Computed values

compound  space group  functional  result
CdCu<sub>15</sub>LaSr<sub>39</sub>O<sub>64</sub>  C2, #5  r2SCAN+U  volume of the unit cell 3425 Å³; number of atoms in the cell 240
FrCdAs  P-6m2  HSE06 hybrid DFT  unit cell volume 109.7 Å³; number of formula units Z 1
V<sub>4</sub>W  I4/m, #87  MACE-MPA-0 (machine-learned potential)  cell volume 139.4 Å³; number of formula units Z 2
cubic spinel Rh<sub>2</sub>CuO<sub>4</sub>  -  GGA-PBEsol  cell volume V (56 atoms) 609.6 Å³; volume per atom 10.89 Å³
SrS2  I4/mcm  r2SCAN meta-GGA  volume of the conventional unit cell (Z = 4) 288.7 Å³
SnMg<sub>2</sub>GeN<sub>4</sub>  I-4, #82  DFT-LDA  cell volume V 200.1 Å³; number of formula units Z 2
α-manganous sulfate  -  AM05  unit cell volume 293.5 Å³; number of formula units Z 4; volume per atom 12.23 Å³
CoCaTe<sub>2</sub>O<sub>8</sub>  Cmmm, #65  r2SCAN+U  volume of the conventional unit cell 294.5 Å³; number of atoms in the cell 24
Si2GeN4  Imma  MACE-MPA-0 (machine-learned potential)  volume of the unit cell (Z = 4) 251.7 Å³; volume per atom 8.991 Å³
NbW<sub>3</sub>Se<sub>8</sub>  P-6m2, #187  GFN1-xTB (tight binding)  unit-cell volume 222.9 Å³; number of atoms in the cell 12; volume per atom 18.58 Å³
CdZnTe2  R3m  GGA-PBEsol  cell volume (hexagonal axes) 372.7 Å³; number of formula units Z 3; volume per atom 31.06 Å³
InScN<sub>2</sub>  P-4m2, #115  PET-MAD-S 1.6 (machine-learned potential)  conventional cell volume 60.44 Å³; number of formula units Z 1; volume per atom 15.11 Å³
Ga<sub>3</sub>Cs<sub>3</sub>SbAs<sub>2</sub>H<sub>3</sub>  R3, #146  GGA-PBEsol  unit cell volume (hexagonal axes, 36 atoms) 896.6 Å³
AgNiCo<sub>2</sub>Mo<sub>4</sub>  Pmm2, #25  SevenNet-0 (machine-learned potential)  unit cell volume (16 atoms) 224.7 Å³; volume per atom 14.04 Å³
CoTh  Cmcm, #63  r2SCAN+rVV10  cell volume V 160.8 Å³; number of formula units Z 4; volume per atom 20.10 Å³
Sc2RhPd  Fm-3m  SCAN  unit cell volume 272.0 Å³; number of formula units Z 4
GaPtZrLi  F-43m, #216  PET-OMat-S (machine-learned potential)  volume of the unit cell (16 atoms) 255.4 Å³; volume per atom 15.96 Å³
cubic barium metastannate  Pm-3m, #221  revPBE  unit cell volume 74.30 Å³; number of atoms in the cell 5
Al<sub>5</sub>Ga<sub>3</sub>Sr<sub>2</sub>  P-4m2, #115  GAM  unit cell volume (10 atoms) 206.1 Å³
RuZr<sub>4</sub>AlI<sub>4</sub>  P-3m1, #164  rev-vdW-DF2  unit cell volume 272.8 Å³; number of atoms in the cell 10
K<sub>6</sub>I<sub>3</sub>Br<sub>2</sub>Cl  C2/m, #12  r2SCAN+rVV10  unit cell volume 910.8 Å³; number of formula units Z 2
Ga<sub>2</sub>In<sub>2</sub>N<sub>3</sub>Sb  Amm2, #38  GGA-PBE  unit cell volume (Z = 2) 303.1 Å³
Ta2NbGe6  C222  GGA-PBE  cell volume 295.5 Å³; number of formula units Z 2
HgGdCsSe<sub>3</sub>  Cmcm, #63  optB88-vdW  volume of the unit cell 763.4 Å³; number of atoms in the cell 24
BaCaTi2O6  P4/mmm  SevenNet-l3i5 (machine-learned potential)  unit cell volume 124.3 Å³; number of formula units Z 1
BAlN2  P-4m2  MACE-MPA-0 (machine-learned potential)  volume of the conventional unit cell (4 atoms) 32.59 Å³; volume per atom 8.146 Å³
Be<sub>2</sub>Os  P-62m, #189  r2SCAN meta-GGA  unit cell volume (Z = 3) 97.56 Å³
CaAs<sub>2</sub>  P2<sub>1</sub>/m, #11  MS0  unit cell volume 140.3 Å³; number of atoms in the cell 6
BSb  F-43m  r2SCAN meta-GGA  unit cell volume 144.6 Å³; number of atoms in the cell 8
AuTlSe<sub>2</sub>  P4/mbm, #127  r2SCAN+rVV10  unit cell volume (8 atoms) 213.0 Å³
In<sub>4</sub>NPSbAs  I-4, #82  SG4  volume of the unit cell 396.2 Å³; number of atoms in the cell 16; volume per atom 24.76 Å³
Cu<sub>2</sub>SrSiSe<sub>4</sub>  I222, #23  MACE-MPA-0 (machine-learned potential)  unit cell volume 376.6 Å³; number of atoms in the cell 16